Task: estimate the r²SCAN result for the As 3d core level of As2 Ca1 Mg2 (P-3m1) (reference: arsenic, in space group 166).
Answer: BE relative to the VBM 39.65 eV, core-electron binding energy shift (ΔCEBE) -2.05 eV, initial-state BE shift -2.63 eV and final-state contribution to the core-level shift 0.58 eV

Q: What does r²SCAN give for the Ta 4f core level of O6 Ta2 Zn1 (P4<sub>2</sub>/mnm) (reference: tantalum, in space group 229)?
A: The BE relative to the VBM is 23.85 eV, the core-electron binding energy shift (ΔCEBE) is 2.25 eV, the initial-state BE shift is 0.54 eV and the final-state contribution to the core-level shift is 1.71 eV.

Q: What does HSE give for the Ge 3d5/2 core level of MgGeP2 (I-42d)?
A: The BE relative to the VBM is 29.01 eV.